Calculated properties

r2SCAN+U gives triclinic VTaCa2O6 (P-1, #2) an electrons per atom (filled shells, Ta 5d) of 2.4, a band centre from the valence band top (filled shells, Ta 5d) of -5.56 eV, an electrons per atom (filled shells, V 3d) of 3.1, a band centre from the valence band top (filled shells, V 3d) of -2.39 eV, an electrons per atom (filled shells, O 2p) of 5.1 and a band centre from the valence band top (filled shells, O 2p) of -4.07 eV.

r2SCAN+rVV10 predicts that monoclinic Cd2BaCs2S4 (C2/m, #12) has a mean Bader basin volume (Cs) of 38.6 Å³, a mean Bader basin volume (Ba) of 26.3 Å³, a mean Bader basin volume (Cd) of 20.0 Å³ and a mean Bader basin volume (S) of 34.2 Å³.

r2SCAN meta-GGA predicts that Hg2CdZnS4 (I-42m) has a shear modulus of 18.9 GPa, a Young's modulus of 51.6 GPa, a Poisson ratio of 0.36, a density of 6.10 g/cm³, a hydrostatic bulk modulus of 63.5 GPa and a universal anisotropy index of 1.1.

r2SCANh gives monoclinic TmPb2SbO6 (C2/c, #15) a volume of 14.0 Å³/atom.